PBEsol+SOC run on Ba3Mn2S6 (space group I4/mmm) finished: density of states N(E) averaged over approximately EF ± 0.4 eV = 0.334 states/eV per atom, largest single-site spin moment (m_max) = 3.598 μB, highest atom-resolved orbital moment mL in absolute value = 0.002 μB
r2SCAN shifted to the HSE06 gap run on AgRhF5 (space group C2/c) finished: calculated absorption onset energy minus bandgap = 0.02 eV, direct optical absorption onset E_onset at 10 μm⁻¹ = 1.03 eV, 589 nm absorption coefficient due to k-conserving transitions = 6.0 per μm, ideal solar cell efficiency for a 0.5 μm thick absorber with direct absorption only = 30.8 %
r2SCAN+rVV10 run on PtTe (space group R-3m) finished: Pt 5d orbital occupancy per atom = 8.9, centre of gravity of the occupied Pt 5d states with respect to the Fermi energy = -3.49 eV, Te 5s orbital occupancy per atom = 1.9, centre of gravity of the occupied Te 5s states with respect to the Fermi energy = -11.80 eV, Te 5p orbital occupancy per atom = 4.0, centre of gravity of the occupied Te 5p states with respect to the Fermi energy = -3.74 eV
r2SCAN+U run on CuMgMn3O8 (space group C2/m) finished: VBM offset between the two spin channels = 0.50 eV, conduction band edge splitting ΔEc between spin channels = 0.47 eV
r2SCAN run on Ta6Cu8Be15 (space group Fm-3m) finished: mean atoms-in-molecules (AIM) charge on Ta = 0.58 e, mean atoms-in-molecules (AIM) charge on Cu = -1.91 e, mean atoms-in-molecules (AIM) charge on Be = 0.79 e
r2SCAN+rVV10 run on TlGdSe2 (space group R-3m) finished: rms vibrational amplitude of thallium along a single axis at T = 0 K = 0.045 Å, rms vibrational amplitude of gadolinium along a single axis at T = 0 K = 0.036 Å, rms vibrational amplitude of selenium along a single axis at T = 0 K = 0.044 Å
r2SCAN run on Ca3Rh6Ge5 (space group Pmmn) finished: volume per atom = 17.9 Å³ per atom
r2SCAN+rVV10 run on ZrTaTe4 (space group C2/m) finished: Zr-site Vzz = -6.01 ×10²¹ V/m², EFG asymmetry parameter η at the Zr site = 0.25, Zr quadrupolar coupling constant CQ (absolute value) = 25.6 MHz, highest-frequency Zr NQR line = 7.57 MHz, Ta-site Vzz = -16.4 ×10²¹ V/m², EFG asymmetry parameter η at the Ta site = 0.34
r2SCAN+rVV10 run on Ga2SnBi2 (space group I4/mmm), (112) surface (remark: perhaps lowered by a distortion) finished: surface energy γ = 0.41 J m⁻²
r2SCAN run on Na2DyIO6 (space group P21/c) (remark: 4f levels left out) finished: energy above the convex hull = 0.0 meV per atom, ρ = 5.69 g/cm^3, energy of formation including the spin-orbit interaction = -1.841 eV/atom
r2SCAN run on fluorite-type PtSn2 (space group Fm-3m) finished: Raman shift Δν̃ of the most intense peak = 148 cm-1
r2SCAN run on GdMgAu (space group P-62m) finished: rigidity modulus = 22.6 GPa, E = 61.4 GPa, ν = 0.36, ρ = 9.08 g/cm^3, inverse volume compressibility = 73.4 GPa, universal anisotropic index = 1.5
r2SCAN run on Sc3InCN (space group P-3m1) finished: ρλ along the worst axis = 506 ×10⁻¹⁶ Ω m², spin polarization of the current = 7 %
r2SCAN+U run on CaFeSnSb2(PO4)6 (space group R3) (remark: the magnetic order is undecided) finished: maximum local magnetic moment = 3.46 μB, μ_0M_s = 0.10 T, energy by which FM order is favored over the best competing order = 0.0 meV per magnetic atom
r2SCAN with HSE06 band edges run on Sr2TiO(PO4)2 (space group Cc), O vacancy, site 4a at 0.0 0.21 0.0, in the growth that favours it most (remark: further charges may be stable) finished: formation energy with the Fermi level at midgap = -1.53 eV
r2SCAN+rVV10 run on Cd3AsCl3 (space group Pnma) finished: electron effective mass along the b axis = 0.23 m_0, effective electron mass in the a direction = 0.23 m_0, me*[001] = 0.25 m_0
HSE06 run on KBa3Ir2NbO12 (space group R3m) finished: calculated direct gap Eg^dir = 1.90 eV
r2SCAN run on LaCuAl3 (space group I4mm) finished: dω/dP of the highest-frequency phonon = 6.0 cm-1/GPa, Grüneisen parameter of the highest-frequency mode = 1.57, min. Grüneisen γ (modes ≥ 50 cm-1) = 1.41, B = 86 GPa
PET-OMat-S+D3(BJ) (machine-learned potential) run on zinc-blende magnesium selenide (space group F-43m), +1.6% biaxial (001) strain at constant perpendicular cell length finished: energy relative to the unstrained structure = 4.124 meV per atom, mean in-plane stress (negative in compression) = 1.541 GPa
r2SCAN run on Ba2CuAu3As4 (space group P-4m2) finished: dip position in the reflection spectrum = 700 nm, reflectance at the local minimum of the reflection spectrum = 37 %
r2SCAN+rVV10 run on Cs2MgCdBr6 (space group Fm-3m), (100) slab finished: surface energy γ = 0.29 J m⁻²
r2SCAN run on SrNiSi3 (space group I4mm) (remark: without LO-TO splitting) finished: highest phonon wavenumber at q = 0 (without LO–TO splitting) = 352 cm-1
QSGW run on AlS (space group R-3m) finished: calculated band gap = 3.03 eV
PBEsol run on EuFCl (space group P4/nmm), (100) surface, 4.0 Å film finished: surface ionization potential (IP) = 2.99 eV